{"compound": "Eu2PdSi3", "space_group": "P6/mmm, no. 191", "method": "DFT (r2SCAN)", "log-log slope of magnetic moment versus volume": 0.07, "B [GPa]": 71.9}
{"compound": "CsTlMoCl6", "space_group": "P312, no. 149", "method": "r2SCAN+U+rVV10", "mean atoms-in-molecules (AIM) charge on Cs [e]": 0.90, "mean atoms-in-molecules (AIM) charge on Tl [e]": 0.78, "mean atoms-in-molecules (AIM) charge on Mo [e]": 2.01, "mean atoms-in-molecules (AIM) charge on Cl [e]": -0.61}
{"compound": "DyNiSb2", "space_group": "P4/nmm", "method": "DFT (r2SCAN)", "ω_p [eV]": 4.12, "root mean square (RMS) electron velocity on the Fermi surface [×10⁵ m/s]": 5.16, "ρ_0 × λ [×10⁻¹⁶ Ω m²]": 16.8, "minimum plasma energy ħω_p [eV]": 2.60, "highest plasma frequency ω_p in any direction [eV]": 4.70, "ρ × λ (best axis) [×10⁻¹⁶ Ω m²]": 13.2}
{"compound": "MgF2 (100)/NiSi2 (110) interface", "method": "r2SCAN+rVV10", "remark": "this method missed its lab check", "static ε_zz of the film (z along the normal)": 5.38}
{"compound": "BiIrF8", "space_group": "P21/m, no. 11", "method": "r2SCAN+rVV10 shifted to the HSE06 gap", "calculated absorption onset relative to the band gap [eV]": 0.45, "lowest photon energy with direct absorption coefficient α_dir ≥ 10 μm⁻¹ [eV]": 4.51, "direct optical absorption coefficient α at λ = 589 nm [per μm]": 0.12, "maximum theoretical PV efficiency for a 0.5-micrometer-thick absorber (direct absorption only) [%]": 7.2}
{"compound": "MnFe2Co", "space_group": "I4/mmm", "method": "DFT (r2SCAN)", "magnetic moment per atom [μB/atom]": 0.69}
{"compound": "RbN3", "space_group": "R-3m, no. 166", "method": "GW (G0W0@HSE06)", "calculated minimum vertical band gap [eV]": 7.362}
{"compound": "W6PCl17", "space_group": "C2, no. 5", "method": "r2SCAN+U+rVV10", "m*_DOS (electrons) [m_0]": 14, "conduction-band effective DOS at 300 K [per cm³]": 1.4e+21, "energy separation to the next conduction band of the same spin [eV]": 0.00, "hole effective mass [m_0]": 15, "hole DOS effective mass [m_0]": 8.6, "effective density of states in the valence band at 300 K [per cm³]": 6.3e+20}
{"compound": "tapiolite-(Mn) (MnTa2O6)", "system": "at 300 K", "method": "r2SCAN+U", "ω at 50% κ_ph accumulation [1/cm]": 66, "ω at 90% κ_ph accumulation [1/cm]": 225}
{"compound": "CsK3NaH5", "space_group": "Cm, no. 8", "method": "DFT-PBEsol", "remark": "doubtful: the cell and its end members may not have kept one structure", "mixing energy relative to CsK4H5 and CsNa4H5 in the C2/m structure [meV per atom]": 15.11}
{"compound": "V0.25Ti0.75O2", "space_group": "C2/m", "system": "random alloy", "method": "r2SCAN+U", "site-averaged size of the atomic-sphere spin moment on vanadium [Bohr magnetons]": 0.75}
{"compound": "Mn4Nb8O7", "space_group": "Cmmm, no. 65", "method": "DFT (r2SCAN)", "incompressibility [GPa]": 188}
{"compound": "ordered Ba0.75Sr0.25", "space_group": "Immm, no. 71", "method": "DFT (r2SCAN)", "cohesive energy per atom [eV per atom]": 1.99, "ρ_calc [g/cm³]": 3.23}
{"compound": "AlGaSb2 (110) contacted by Dy", "method": "r2SCAN with HSE06 band edges", "remark": "this method failed a lab check: a barrier's change between two contacts on one III–V crystal; this method failed a lab check: a barrier's change between two nitrides or other such compounds on Si or Ge; 4f levels left out", "φ_Bn [eV]": 0.226, "φ_Bp [eV]": 0.621}
{"compound": "cubic ScF3", "system": "Zr-on-Sc substitution (Zr_{Sc})", "method": "r2SCAN with HSE06 band edges", "trap level E_t − E_v (+/0) [eV]": 7.68, "trap depth E_c − E_t (+/0) [eV]": 1.12}
{"compound": "Cs2PtP2", "space_group": "Cmcm, no. 63", "method": "PET-OMAD-S (machine-learned potential)", "arithmetic mean of the Voigt and Reuss shear moduli [GPa]": 10.06, "Hill-averaged Young's modulus [GPa]": 25.73, "Poisson's ratio (Voigt–Reuss–Hill average)": 0.279, "polycrystalline longitudinal sound velocity [km s⁻¹]": 2.414, "aggregate shear-wave velocity V_S [km s⁻¹]": 1.336, "θ_D from the mean sound velocity [K]": 141.3}
{"compound": "Y6AlBi2", "space_group": "P-62m", "method": "r2SCAN+rVV10", "modulus of the bismuth nuclear quadrupole coupling e²Qq/h [MHz]": 41.1, "highest NQR transition frequency for Bi [MHz]": 6.86}
{"compound": "PbHgSTe", "space_group": "Cm, no. 8", "method": "DFT (r2SCAN)", "ΔE_f [eV per atom]": -0.33}
{"compound": "Sn2Se3", "space_group": "Cc, no. 9", "method": "r2SCAN+rVV10", "electron band mass [m_0]": 0.65}
{"compound": "Ni2Pt6Al", "space_group": "C2/m", "method": "r2SCAN with spin–orbit coupling", "μ₀M_spin [T]": 0.24}
{"compound": "Hf2NiCu3AlGa", "space_group": "P3m1, no. 156", "system": "3 + 3 superlattice", "method": "DFT-PBEsol", "ΔE_f [eV per atom]": -0.41}
{"compound": "K2NaAlO3", "space_group": "Cmme, no. 67", "method": "DFT (r2SCAN)", "mean on-site force constant Φ_ii of K [N/m]": 57, "mean on-site force constant Φ_ii of Na [N/m]": 68, "mean on-site force constant Φ_ii of Al [N/m]": 435, "mean on-site force constant Φ_ii of O [N/m]": 191}
{"compound": "La10Se19", "space_group": "P42/n, no. 86", "method": "r2SCAN+rVV10", "electron band mass [m_0]": 0.44}
{"compound": "Cs3Rb2PuO6", "space_group": "C2/m, no. 12", "method": "r2SCAN+U", "electron occupation of the 5p subshell per cesium atom": 5.9, "centre of gravity of the occupied Cs 5p states with respect to the top of the valence band [eV]": -7.85, "electron occupation of the 4p subshell per rubidium atom": 6.0, "centre of gravity of the occupied Rb 4p states with respect to the top of the valence band [eV]": -9.74, "electron occupation of the 6d subshell per plutonium atom": 1.7, "centre of gravity of the occupied Pu 6d states with respect to the top of the valence band [eV]": -2.43}
{"compound": "P63/mmc Hf(0001) on P4/mmm CoPt(101)", "method": "r2SCAN+rVV10", "ideal work of separation (W_sep) [J/m^2]": 5.15, "shortest interfacial contact distance [Å]": 2.55, "contact potential difference Φ(Hf) − Φ(CoPt) [eV]": -0.37}
{"compound": "Hf18.18Si18.18N18.18O45.45 glass (at.%)", "system": "Hf antisite on the Si site (Hf_{Si}), mean over sites", "method": "DFT (r2SCAN)", "remark": "the same calculation in HSE06 failed its lab check in oxides; a learned potential made the glass", "trap level E_t − E_v (+/0) [eV]": 0.13, "trap level E_t − E_v (0/-) [eV]": 3.13}
{"compound": "NiSbAs", "space_group": "P2/m, no. 10", "method": "DFT (r2SCAN)", "average Bader volume of Ni [Å3]": 12.9, "average Bader volume of Sb [Å3]": 22.9, "average Bader volume of As [Å3]": 20.3}
{"compound": "Ba4Pd4Te3Se", "space_group": "Imm2", "system": "+3% biaxial strain in the (010) plane", "method": "DFT (r2SCAN)", "E_strained − E_unstrained [meV per atom]": 20.75, "average in-plane stress (tensile positive) [GPa]": 3.680}
{"compound": "HfZr5N5", "space_group": "C2/m", "method": "r2SCAN, for its lowest face", "γ_s [J/m^2]": 1.65, "Φ [eV]": 2.56}
{"compound": "(110) Cu3Au-type NaPb3 surface", "system": "half a plane of Pb termination above NaPb", "method": "DFT (r2SCAN)", "direction-averaged surface stress (tensile positive) [N/m]": 0.4}
{"compound": "ZnW6O12", "space_group": "R-3, no. 148", "method": "DFT (r2SCAN)", "G-modulus [GPa]": 80, "E [GPa]": 199}
{"compound": "Pb2HgNpO8", "space_group": "Cmmm, no. 65", "method": "DFT (r2SCAN)", "spacing between the uppermost valence band and the next one of like spin [eV]": 0.00}